## IrLa<sub>2</sub>Ni<sub>3</sub>Sn<sub>4</sub> in P-4m2, Mössbauer signal from 119Sn nuclei
r2SCAN results
mean isomer shift against CaSnO3 or SnO2: 1.67 mm/s

## CoSn<sub>4</sub>Y<sub>2</sub> in Amm2, Mössbauer signal from 119Sn nuclei
r2SCAN results
mean isomer shift against CaSnO3 or SnO2: 1.96 mm/s

## GaIn<sub>4</sub>Sn<sub>4</sub> in P2/m, Mössbauer signal from 119Sn nuclei
r2SCAN results
mean isomer shift against CaSnO3 or SnO2: 2.53 mm/s

## IrInSn3 in Pmma, 119Sn Mössbauer spectrum
r2SCAN results
mean isomer shift against CaSnO3 or SnO2: 2.05 mm/s

## Co<sub>6</sub>Ho<sub>7</sub>Sn<sub>23</sub> in P-3m1, Mössbauer signal from 119Sn nuclei
r2SCAN results
mean isomer shift against CaSnO3 or SnO2: 2.12 mm/s

## O<sub>10</sub>Sn<sub>4</sub>Ti in P-1, Mössbauer signal from 119Sn nuclei
r2SCAN results
mean isomer shift against CaSnO3 or SnO2: 0.05 mm/s

## Er6Ni2Sn in Immm, 119Sn Mössbauer spectrum
r2SCAN results
mean isomer shift against CaSnO3 or SnO2: 1.78 mm/s

## La<sub>2</sub>Pt<sub>3</sub>Sn<sub>5</sub> in Cmc2<sub>1</sub>, Mössbauer signal from 119Sn nuclei
r2SCAN results
mean isomer shift against CaSnO3 or SnO2: 1.99 mm/s

## Zn2Sn3O8 in C2/m, 119Sn Mössbauer spectrum
r2SCAN results
mean isomer shift against CaSnO3 or SnO2: 0.24 mm/s

## LaMgSn6 in P4/mmm, 119Sn Mössbauer spectrum
r2SCAN results
mean isomer shift against CaSnO3 or SnO2: 2.61 mm/s

## Au<sub>11</sub>Pd<sub>10</sub>Sn<sub>3</sub> in P4mm, Mössbauer signal from 119Sn nuclei
r2SCAN results
mean isomer shift against CaSnO3 or SnO2: 1.71 mm/s

## Pt<sub>4</sub>Sn<sub>4</sub>Y<sub>3</sub> in Immm, Mössbauer signal from 119Sn nuclei
r2SCAN results
mean isomer shift against CaSnO3 or SnO2: 1.63 mm/s

## Ta2Ir2SnGe in Pm, 119Sn Mössbauer spectrum
r2SCAN results
mean isomer shift against CaSnO3 or SnO2: 1.31 mm/s

## GaSn<sub>5</sub>Te<sub>6</sub> in C2/m, Mössbauer signal from 119Sn nuclei
r²SCAN+rVV10 results
mean isomer shift against CaSnO3 or SnO2: 3.34 mm/s